Computed values

We ran DFT (PBEsol) on rock-salt CaSe [Fm-3m] (at 2 GPa) and found that its volume is 24 Å³/atom.
We ran PBE+D3 on ordered Sr0.75Ca0.25O [#221] (remark: doubtful: it includes the strain energy of another functional's geometry) and found that its formation energy is -2.8 eV/atom.
When AuCsI2Cl [#139] is calculated with DD-r²SCANH with spin-orbit coupling, the theoretical band gap is 1.0 eV.
We ran r²SCAN+rVV10 on Li2Si6O13 [#39] and found that its density is 2.47 g/cm³, its energy above competing phases is 22 meV/atom and its cohesive energy is 6.24 eV/atom.